We ran r²SCAN on hcp Ag (P63/mmc) and found that its unit cell volume is 34.68 Å³ and its number of atoms in the cell is 2.
When CdCu2SiSe3Te (Cm, No. 8) is calculated with PET-OMat-S (machine-learned potential), the cell volume V is 390.2 Å³ and the number of formula units Z is 2.